Calculated properties

With r2SCAN with HSE06 band edges, we obtain for dinickel boride in contact with gallium antimonide (001) (remark: this method failed its lab check) a Schottky barrier Φ_n of 0.48 eV and a Schottky barrier Φ_p of 0.06 eV.
With r²SCAN, we obtain for a (010) slab of Zn2CdS3 (No. 9) (d_slab = 11.7 Å) a surface energy γ of 0.5 J m-2.
With r2SCAN+rVV10, we obtain for a (301) slab of Sn2Sb (No. 141) an electron work function of 4.2 eV.
With r2SCAN+rVV10, we obtain for CoY5Te4 (No. 87) an avg. Bader vol. (Y) of 17.4 Å³, an avg. Bader vol. (Co) of 32.9 Å³ and an avg. Bader vol. (Te) of 40.9 Å³.
With r²SCAN, we obtain for InIr2Ca2 (No. 71) a shear modulus of 39.8 GPa, an elastic modulus (E) of 104 GPa, a Poisson's ratio of 0.31, a mass per unit volume of 8.75 g/cm^3, an inverse volume compressibility of 85.7 GPa and an elastic anisotropy (universal index) of 0.69.
Calculations on the (11-1) surface of Cu2Ga2TeSe3 (C2) (ending in CuGaTeSe over GaSe2, from the bulk band edges) with HSE06 yield an E_vac − E_VBM of 5.6 eV.
With r²SCAN, we obtain for ErYbLi2F8 (No. 82) (remark: 4f moments left out) a total magnetic moment per atom of 0.2 Bohr magnetons per atom.
With r²SCAN, we obtain for Na4CrNp3N8 (C2/m) a total DOS at the Fermi energy calculated with SOC of 0.07 per eV per atom.
Calculations on GdRbTeS (No. 160) with r2SCAN+rVV10 shifted to the HSE06 gap yield a calculated excess of the optical onset over the energy gap of 0.51 eV, an E_onset (direct absorption, α = 10/μm) of 2.78 eV, a direct absorption coefficient at 589 nm of 0.00 per μm and a maximum theoretical PV efficiency for a 0.5-micrometer-thick absorber (direct absorption only) of 9.1 %.
Calculations on a defect pair of interstitial hydrogen and oxygen-site fluorine in indium gallium zinc oxide (InGaZnO4) (No. 10) (ordered mixed crystal) with HSE06 (remark: at or just beyond a band edge in HSE06) yield a (0/2+) defect level above the top of the valence band of 3.21 eV and a (0/2+) defect level below the bottom of the conduction band of -0.23 eV.
Calculations on a (011) slab of titanium(IV) carbonate (Ti(CO3)2) (No. 14) (O (out of CO) termination above C (out of CO) and O, from the bulk band edges) with HSE06 yield a surface electron affinity (EA) of 6.3 eV.
Calculations on Fe2SnBr6Cl2 (P-3) with r2SCAN+U+rVV10 yield an avg. Bader vol. (Fe) of 12.3 Å³, an avg. Bader vol. (Sn) of 22.9 Å³, an avg. Bader vol. (Br) of 37.8 Å³ and an avg. Bader vol. (Cl) of 35.1 Å³.
With HSE06 with spin–orbit coupling, we obtain for electron carriers in sanbornite (barium disilicate) a maximum S²σ/τ at room temperature of 2.9 ×10¹⁰ W/(m K² s), a maximum S²σ/τ at 600 K of 8.4 ×10¹⁰ W/(m K² s) and a maximum S²σ/τ at 900 K of 15 ×10¹⁰ W/(m K² s).
Calculations on Bi5MnZr10 (No. 97) with r²SCAN yield a mean atomic volume of 23 Å³ per atom.
Calculations on K2CAs2 (No. 12) with PET-OMAD-S (machine-learned potential) yield a formation energy of 0.1 eV per atom.
With r²SCAN, we obtain for GaHo3O6 (No. 36) (absolute temperature 300 K) a lattice thermal conductivity along the a axis of 5.6 W/m·K, a LTC along the b-axis of 4.8 W/m·K and a c-axis lattice thermal conductivity of 7.5 W/m·K.